{"compound": "TiMn4Cu2Sn", "space_group": "I4/mmm", "method": "r2SCAN+rVV10", "unit-cell volume (16 atoms) [Å³]": 236.5}
{"compound": "CsRbTe", "space_group": "P4/nmm", "method": "PBEsol+D3(BJ)-ATM", "unit cell volume (Z = 2) [Å³]": 300.2}
{"compound": "cubic Laves phase CaRh₂", "method": "DFT-r2SCAN", "cell volume (Z = 8) [Å³]": 423.9}
{"compound": "Sr2Y2AgAuSe2Te4", "space_group": "Amm2", "method": "DFT-PBEsol", "unit cell volume [Å³]": 658.9, "number of formula units Z": 2, "volume per atom [Å³]": 27.45}
{"compound": "L21 Pd₂TiIn", "method": "MS2", "conventional cell volume [Å³]": 259.0, "number of formula units Z": 4, "volume per atom [Å³]": 16.19}
{"compound": "La₆IrRhO₁₄", "space_group": "C2/m", "method": "DFT-HSE06", "remark": "doubtful", "volume of the unit cell [Å³]": 635.3, "number of formula units Z": 2, "volume per atom [Å³]": 14.44}
{"compound": "cubic Y₂O₃", "space_group": "Ia3̄", "method": "DFT-r2SCAN", "volume of the unit cell [Å³]": 1195, "number of atoms in the cell": 80}
{"compound": "Cs₂SCl₆", "space_group": "Fm3̄m", "method": "SCAN", "conventional cell volume (36 atoms) [Å³]": 1077}
{"compound": "W₄Ru₃Co", "space_group": "Fmmm", "method": "DFT-r2SCAN", "volume of the conventional unit cell (32 atoms) [Å³]": 458.9}
{"compound": "Co₅GaS₈", "space_group": "F4̄3m", "method": "DFT-r2SCAN", "unit cell volume (Z = 4) [Å³]": 864.1}
{"compound": "Lu₄FeZn₃", "space_group": "P4/mmm", "method": "DFT-r2SCAN", "cell volume (Z = 1) [Å³]": 157.8, "volume per atom [Å³]": 19.72}
{"compound": "YSc₂In₂N₅", "space_group": "I4/mmm", "method": "DFT-r2SCAN", "unit cell volume (Z = 2) [Å³]": 253.5}